DFT results

With r2SCAN, we obtain for Pt3CuB (space group R-3c) a density ρ of 16.17 g/cm3, a cohesive energy (E_coh) of 5.56 eV/atom and a D(E_F) of 0.439 per eV per atom.
Calculations on Na3ErCl6 (space group No. 14) with r2SCAN+rVV10 yield a density ρ of 3.12 g/cm3 and an energy above the convex hull of competing phases of -1 meV atom⁻¹.